First-principles data

With r2SCAN+SOC, we obtain for Ta2Al3Pb [Fmmm] a volume of the unit cell (24 atoms) of 530.9 Å³.
Calculations on Lu2ScZrP4 [P2/m] with r2SCAN yield a volume of the conventional unit cell (8 atoms) of 157.4 Å³.